Computed values

PdTa<sub>2</sub>S<sub>6</sub> (space group C2/m)
functional: r2SCAN+rVV10
unit cell volume (18 atoms): 351.0 Å³

Nb2S5 (space group P21/m)
functional: r2SCAN meta-GGA
cell volume V: 285.0 Å³
number of atoms in the cell: 14

Co<sub>3</sub>In<sub>2</sub>S<sub>2</sub> (space group R-3m)
functional: r2SCAN meta-GGA
cell volume V (hexagonal axes, 21 atoms): 333.5 Å³
volume per atom: 15.88 Å³

InSnSb<sub>2</sub> (space group Cmmm)
functional: HSE06 hybrid DFT
cell volume V (Z = 2): 227.7 Å³

Ir<sub>4</sub>CuPd<sub>5</sub> (space group P2/m)
functional: PET-MAD-S 1.6 (machine-learned potential)
cell volume: 143.1 Å³
number of formula units Z: 1

Mg2Be4PN3 (space group Cm)
functional: PET-OMAD-S (machine-learned potential)
volume of the unit cell (Z = 2): 190.3 Å³

Y<sub>3</sub>MnO<sub>6</sub> (space group R-3)
functional: r2SCAN+U
unit-cell volume (hexagonal axes): 825.6 Å³
number of formula units Z: 6

BeZn3S4 (space group R3m)
functional: r2SCAN meta-GGA
unit-cell volume (hexagonal axes): 438.8 Å³
number of atoms in the cell: 24

Mg<sub>2</sub>Zn<sub>3</sub>S<sub>4</sub>Te (space group R3m)
functional: HSE06 hybrid DFT
conventional cell volume (hexagonal axes): 685.3 Å³
number of formula units Z: 3

AlBN<sub>2</sub> (space group P-4m2)
functional: PET-MAD-S 1.6 (machine-learned potential)
conventional cell volume (Z = 1): 32.14 Å³

R8 Si (space group R-3)
functional: PET-OMat-S (machine-learned potential)
unit-cell volume (hexagonal axes): 437.9 Å³
number of atoms in the cell: 24
volume per atom: 18.25 Å³

NaH (space group Fm-3m)
functional: DFT-LDA
volume of the unit cell (Z = 4): 103.6 Å³